Compound & Space group & Method & Result \\
\hline
CuLiNaPS4 & I-4, #82 & r²SCAN & unit cell volume (16 atoms) 313.4 Å³ \\
YOsGe3 & I4mm & PET-MAD-S 1.6 (machine-learned potential) & unit cell volume (10 atoms) 191.2 Å³; volume per atom 19.12 Å³ \\
Al4PtCo3 & Im-3m, #229 & GGA-PBEsol & unit cell volume 194.4 Å³; number of atoms in the cell 16 \\
MoNb4ScB12 & P6/mmm, #191 & r²SCAN & unit cell volume 166.3 Å³; number of formula units Z 1; volume per atom 9.240 Å³ \\